Computed values

| compound | symmetry | theory | result |
|---|---|---|---|
| Fe₂Zr₂CSi₂ | C2/m | PBEsol | conventional cell volume 186.3 Å³; number of atoms in the cell 14 |
| ScCoH₆ | F-43m | PBEsol | conventional cell volume 234.2 Å³; number of atoms in the cell 32; volume per atom 7.320 Å³ |
| CdPtNiPb | F-43m | PBEsol | conventional cell volume (16 atoms) 274.9 Å³; volume per atom 17.18 Å³ |
| BaVO₂ | P4/mmm | r²SCAN+U | conventional cell volume 62.96 Å³; number of atoms in the cell 4 |
| Ta4SnAs5 | C2/m | r²SCAN+rVV10 | conventional cell volume (Z = 16) 2968 Å³ |
| Pt₃Cu₃Al₂ | Pmmm | r2SCAN | conventional cell volume 107.3 Å³; number of atoms in the cell 8 |
| SrAl₄Se₇ | Pmn2₁ | r²SCAN+rVV10 | conventional cell volume 628.6 Å³; number of atoms in the cell 24 |
| CdI2-type hafnium(IV) selenide | - | LDA | conventional cell volume (3 atoms) 69.46 Å³ |
| TaGeSi | P4/nmm | r2SCAN | conventional cell volume 91.84 Å³; number of atoms in the cell 6 |
| Cu₂InGaS₄ | I-4 | WC | conventional cell volume 318.3 Å³; number of formula units Z 2; volume per atom 19.89 Å³ |
| Ta₆Ni₇Sn₇ | R3 | r2SCAN | conventional cell volume (hexagonal axes, 60 atoms) 1093 Å³; volume per atom 18.22 Å³ |
| KYAgTe4 | P4/nmm | r²SCAN+rVV10 | conventional cell volume 415.9 Å³; number of formula units Z 2 |
| Cr₂RuSb₆ | P2₁/c | r²SCAN+rVV10 | conventional cell volume (36 atoms) 801.4 Å³ |
| Hf₂TiSnS₈ | Cm | PBE+D3(BJ) | conventional cell volume (24 atoms) 506.7 Å³ |
| CdMg₄STe₄ | Imm2 | MACE-MPA-0+D3(BJ) (machine-learned potential) | conventional cell volume (20 atoms) 623.9 Å³ |
| inverse spinel magnesium gallium oxide | Imma | r2SCAN | conventional cell volume (28 atoms) 282.5 Å³ |
| LiH₂N | I-4 | PBE+D3(BJ) | conventional cell volume (32 atoms) 238.0 Å³; volume per atom 7.438 Å³ |
| ScCoNiSn | F-43m | r2SCAN | conventional cell volume 243.2 Å³; number of formula units Z 4 |
| LiAgTa₂O₆ | R3 | MACE-MPA-0 (machine-learned potential) | conventional cell volume (hexagonal axes) 357.4 Å³; number of atoms in the cell 30 |
| La₄RhLi₂In | R-3m | PBEsol | conventional cell volume (hexagonal axes, Z = 3) 627.1 Å³ |
| Be₂SeTe | I-42d | OFR2 | conventional cell volume 313.9 Å³; number of atoms in the cell 16 |
| spinel magnesium scandium selenide | - | r²SCAN+rVV10 | conventional cell volume (56 atoms) 1380 Å³ |
| cubic caesium lead bromide | Pm-3m | CHGNet 0.3.0 (machine-learned potential) | conventional cell volume 219.0 Å³; number of atoms in the cell 5 |
| HfNbB₄ | P6/mmm | r2SCAN | conventional cell volume 57.30 Å³; number of atoms in the cell 6 |